{"formula": "NASICON-type RbZr₂(AsO₄)₃", "xc": "DFT-r2SCAN", "mean Bader charge (Rb) [e]": 0.91, "mean Bader charge (Zr) [e]": 2.80, "mean Bader charge (As) [e]": 2.92, "mean Bader charge (O) [e]": -1.27}
{"formula": "BaPt₂Al₅", "sg": "No. 71", "xc": "DFT-r2SCAN", "mean Bader charge (Ba) [e]": 1.21, "mean Bader charge (Pt) [e]": -4.20, "mean Bader charge (Al) [e]": 1.44}
{"formula": "RbVO(SO4)2", "sg": "P212121", "xc": "DFT-r2SCAN", "mean Bader charge (Rb) [e]": 0.93, "mean Bader charge (V) [e]": 2.35, "mean Bader charge (S) [e]": 4.07, "mean Bader charge (O) [e]": -1.27}
{"formula": "lithium hexafluorogermanate (Li₂GeF₆)", "sg": "No. 150", "xc": "DFT-r2SCAN", "mean Bader charge (Li) [e]": 0.93, "mean Bader charge (Ge) [e]": 2.80, "mean Bader charge (F) [e]": -0.78}